| Formula | Space group | Functional | Unit cell volume (hexagonal axes) [Å³] | Number of formula units Z |
|---|---|---|---|---|
| rhombohedral SSeZn$_{2}$ | R3m | vdW-DF-cx | 252.7 | 3 |